Calculated properties

| Formula | Space group | Method | Result |
|---|---|---|---|
| Br6 Cu2 Pd1 Rb2 | #12 | r2SCAN+rVV10 | ⟨V$_{Bader}$⟩(Rb) 28.4 Å3; ⟨V$_{Bader}$⟩(Cu) 14.9 Å3; ⟨V$_{Bader}$⟩(Pd) 21.1 Å3; ⟨V$_{Bader}$⟩(Br) 33.9 Å3 |
| P-3m1 CaI2(0001) on P63mc ZnO(11-20) | - | r2SCAN+rVV10 | ideal work of separation 0.320 J/m²; shortest interatomic distance across the interface 3.02 Å; dipole potential step across the interface -0.711 eV |
| Ge1 Ir1 Pd1 | #129 | DFT-PBEsol | atomic volume 15.4 A^3/atom |
| In4 Pd2 Tm5 | #55 | DFT (r2SCAN) | 5d-projected local density of states at the Fermi level per eV per thulium atom 0.69; 4d-projected local density of states at the Fermi level per eV per palladium atom 0.11; 5s-projected local density of states at the Fermi level per eV per indium atom 0.032; 5p-projected local density of states at the Fermi level per eV per indium atom 0.35 |